Calculated properties

| compound | space group | case | theory | remark | result |
|---|---|---|---|---|---|
| monoclinic SrV₂O₅ | P2₁/m | neutral O monovacancy (v_O) (next to 1 V), supercell size: 32 atoms | vdW-DF-cx | - | total spin magnetic moment of the cell 2 Bohr magnetons; largest atomic spin magnetic moment 2.417 Bohr magnetons |
| monoclinic Cu₂InAlO₄ | C2/m | neutral Al monovacancy (V_Al), supercell size: 32 atoms | GGA-PBEsol | - | total spin magnetic moment of the cell 3 Bohr magnetons; largest atomic spin magnetic moment 0.257 Bohr magnetons |
| rhombohedral Zr₂IrCo₃ | R3̄m | neutral Ir monovacancy (V_Ir), supercell size: 24 atoms | GGA-PBEsol | doubtful | total spin magnetic moment of the cell 0.076 Bohr magnetons; largest atomic spin magnetic moment 0.015 Bohr magnetons; electron spin polarization in an energy window around EF -8.06 % |
| Cd4Zn3Te7 | Imm2 | neutral Cu interstitial, 28-atom cell | GGA-PBEsol | doubtful: the moment doesn't fit the electron count, so bands are partly filled on this k-mesh | total spin magnetic moment of the cell 0.704 Bohr magnetons; largest atomic spin magnetic moment 0.130 Bohr magnetons |